First-principles data

crystal & space group & theory & average linear TEC at T = 100 K [ppm/K] & average linear TEC at T = 200 K [ppm/K] & average linear TEC at T = 300 K [ppm/K] & average linear TEC at T = 400 K [ppm/K] & average linear TEC at T = 500 K [ppm/K] & average linear TEC at T = 700 K [ppm/K] & expt. \\
\hline
rock salt CaO & Fm-3m, cubic & r2SCAN & 4.4 & 9.6 & 11.6 & 12.4 & 12.8 & 13.2 & linear thermal expansion coefficient = 12.6 10⁻⁶/K (294 to 811 K) \\